Calculated properties

| formula | space group | theory | result |
|---|---|---|---|
| Ga7 Li2 | R3m, rhombohedral | r2SCAN | cell volume (hexagonal axes) 1018 Å³; number of formula units Z 6; volume per atom 18.85 Å³ |
| Ge1 Pt1 Ru3 Si2 Zr2 | Amm2, orthorhombic | PBEsol | volume of the unit cell 273.0 Å³; number of formula units Z 2; volume per atom 15.17 Å³ |
| inverse perovskite Ba3PbO | - | r2SCAN+D3(BJ) | unit cell volume (5 atoms) 162.8 Å³; volume per atom 32.57 Å³ |
| cubic ZrO2 | Fm-3m | r2SCAN+rVV10 | unit cell volume 131.0 Å³; number of formula units Z 4; volume per atom 10.92 Å³ |